the lanthanum gold telluride LaAuTe (#129) was studied in DFT (PBEsol), where its unit-cell volume (Z = 2) equals 166.6 Å³.

Within GFN1-xTB (tight binding), ordered In0.25Al0.75P0.75As0.25 (#25) is found to have a unit-cell volume of 180.9 Å³ and a number of atoms in the cell of 8.

Within DFT (PBEsol), TaNbN2 (P4/mmm) is found to have a unit-cell volume (4 atoms) of 41.95 Å³.

Within HSE06 hybrid DFT, the strontium iridium germanide Sr2IrGe (#160) is found to have a unit-cell volume (hexagonal axes) of 400.8 Å³ and a number of formula units Z of 3.

Ti10BSb6 (#162) was studied in r2SCAN meta-GGA, where its unit-cell volume equals 301.1 Å³ and its number of atoms in the cell equals 17.

FePTe (#14) was studied in r2SCAN meta-GGA, where its unit-cell volume (12 atoms) equals 198.9 Å³.

ZrSi2N4 (#9) was studied in MACE-MPA-0 (machine-learned potential), where its unit-cell volume (Z = 4) equals 309.3 Å³.

the iridium gallium phosphide Ir4Ga5P (#33) was studied in DFT (PBEsol), where its unit-cell volume equals 600.0 Å³ and its number of formula units Z equals 4.